At the r2SCAN meta-GGA level, the Sc2Pd2Ge(110) surface (C2/c, monoclinic) (9.5 Å film) shows a nearest-neighbor distance averaged over all atoms of 2.645 Å, a z_max − z_min of the slab's atomic positions of 8.674 Å and a min. internuclear distance of 2.546 Å.